[r²SCAN] cubic MnFeCoAs (F-43m): net spin moment = 1.25 Bohr magnetons per atom
[r²SCAN] La4Cu3ReO12 (Pmmn) (remark: the magnetic order is undecided): net spin moment = 0.10 Bohr magnetons per atom
[DFT-LDA] tetragonal LiTlI2 (I4/mcm): net spin moment = 0.00 Bohr magnetons per atom
[r²SCAN] EuTiO3Cl (C2/m) (remark: the magnetic order is undecided): net spin moment = 1.00 Bohr magnetons per atom